Calculated properties

compound & functional & r2SCAN Sommerfeld coefficient [mJ/(mol K²)] \\
\hline
L21 HoCu2In & r2SCAN with the coupling to phonons & 4.32 \\